Calculated properties

With isotropic Eliashberg theory in r2SCAN, we obtain for tetragonal Sn2Pt7Tm (space group #139) a r2SCAN superconducting transition temperature from isotropic Eliashberg theory of 0.0 K.